crystal  space group  system  theory  remark  result
rutile GeO2  P42/mnm  interstitial H atom complexed with an interstitial H atom (H_i–H_i)  PBE0  -  pairing energy (positive = bound) for H_i^{1+} + H_i^{1+} ⇌ (H_i–H_i)^{2+} -0.26 eV
AlGeTe  R-3m  bands: hse06, direction: fastest, kelvin: 300, field: 20, length: 50, height: 0.01  ensemble Monte Carlo (on r2SCAN's valleys corrected by HSE06, with an input set by hand)  with an input chosen by hand  peak drift velocity vp of electrons 0.62 10⁷ cm/s; field strength at which the electron drift velocity rises to 90% of its maximum 18 kV/cm; drop in electron drift velocity from its peak to its value at twice the peak field 7 %; electron vd (20 kV/cm) 0.582 10⁷ cm/s; average carrier energy for electrons under a 20 kV/cm applied field 0.083 eV; transient electron drift velocity averaged over the initial 50 nm at 20 kV/cm 0.57 10⁷ cm/s
pyroxene-type BiGaO3  -  (001) surface, a half-occupied layer of O termination above Ga, from the bulk band edges  DFT-r2SCAN  -  surface ionisation energy 6.6 eV
MgAl2SiO6  P-3m1  -  r2SCAN+D3(BJ)  -  formation energy per atom -3.0 eV per atom